* TaNbN2 in P-6m2: DFT (PBE) volume of the conventional unit cell 42.95 Å³, number of formula units Z 1